First-principles data

Cd2SiGePSbAs2 (P1) by LDA (remark: doubtful: it includes the strain energy of another functional's geometry) → energy of mixing from Cd2Si2PSbAs2 and Cd2Ge2PSbAs2 in the C2 structure 0.014 meV/atom